Calculations on GdNiBi (F-43m) with r²SCAN and HSE06 yield a C11 of 180 GPa, a C12 of 38.0 GPa and a C44 of 41.8 GPa.
With r²SCAN+rVV10 with HSE06 band edges, we obtain for vanadium on the Ge site in Ge2SeS (No. 26) (2b site (0.5, 0.36, 0.25), under growth conditions most favorable to the defect) (remark: further charges may be stable) a midgap formation energy of 1.46 eV.
With DFT (PBEsol), we obtain for NbFeCo4 intermetallic (No. 216) an a-axis lattice constant of 6.533 Å, a mass density of 9.159 g/cm³, a ⟨d_NN⟩ of 2.434 Å and an average distance between Nb and its 16 nearest neighbours of 2.740 Å.
With r2SCAN meta-GGA, we obtain for barium nickel arsenide (BaNi5As2) (No. 71) a ρλ product along the least favorable axis of 24.7 ×10⁻¹⁶ Ω m² and a transport spin polarisation of 25 %.
With r²SCAN+U, we obtain for Ba2FeAs2O6 (C2/m) (remark: without LO-TO splitting) a top zone-centre optical mode of 796 1/cm.
Calculations on magnesium boride (MgB) (No. 69) with r2SCAN meta-GGA yield a N(E_F) of 0.20 per eV per atom.
Calculations on CaLa2Al intermetallic (No. 123) with r2SCAN meta-GGA yield a main component V_zz of the EFG tensor at Al of -1.92 ×10²¹ V/m² and an Al quadrupolar coupling constant C_Q (absolute value) of 6.79 MHz.
With r2SCAN meta-GGA, we obtain for niobium cobalt silicide (NbCoSi) (No. 62) an average volume per atom of 13.2 Å^3/atom.
With PBEsol+DMFT, we obtain for Rh3Sn intermetallic (No. 139) a maximum dynamically screened moment of a d shell in the paramagnetic state of 0.225 Bohr magnetons, a largest instantaneous d-shell moment m_inst of 1.259 Bohr magnetons and a quasi-particle mass in units of the bare band mass of 1.257.
Calculations on KMg3ZnPAs2 (Pmm2) with PET-OMat-S+D3(BJ) (machine-learned potential) yield a frequency of the lowest Γ-point optical mode (negative values denote imaginary frequencies) of 40.04 1/cm.
With r²SCAN+rVV10, we obtain for Bi2ZnO4 (C2/m) an O 2p orbital occupancy per atom of 5.1 and a centre of gravity of the occupied O 2p states with respect to the top of the valence band of -2.93 eV.
With MACE-MPA-0+D3(BJ) (machine-learned potential), we obtain for barium strontium tin oxide (BaSr2SnO) (No. 123) an average volume per atom of 28.7 Å^3/atom.
With r2SCAN meta-GGA, we obtain for potassium copper hydride (K3CuH4) (No. 59) a computed minimum vertical gap between the valence and conduction bands of 2.67 eV.
Calculations on LaMg9Ag3 intermetallic (No. 12) with r2SCAN meta-GGA yield a main component V_zz of the EFG tensor at La of 4.74 ×10²¹ V/m², an asymmetry parameter η of the La EFG tensor of 0.01, a La quadrupolar coupling constant C_Q (absolute value) of 23.6 MHz and a highest nuclear quadrupole resonance frequency of lanthanum of 5.06 MHz.
Calculations on NiH4I2O10·6H2O (No. 14) with r²SCAN+rVV10 yield a Ni 3d orbital occupancy per atom of 8.2, a centre of gravity of the occupied Ni 3d states with respect to the top of the valence band of -1.00 eV, a H 1s orbital occupancy per atom of 0.3, a centre of gravity of the occupied H 1s states with respect to the top of the valence band of -7.72 eV, an I 5p orbital occupancy per atom of 1.5 and a centre of gravity of the occupied I 5p states with respect to the top of the valence band of -7.61 eV.
With r2SCAN meta-GGA, we obtain for NbNi3Pt4 intermetallic (No. 139) (remark: metallic, and in good metals electrons carry most of the heat) a bulk-to-shear modulus ratio of 2.32, a longitudinal wave velocity of 4.85 km s⁻¹, a v_t of 2.54 km s⁻¹, an average sound velocity of 2.84 km s⁻¹, a characteristic Debye temperature Θ of 352 K and an amorphous limit of the lattice thermal conductivity of 0.96 W/(m K).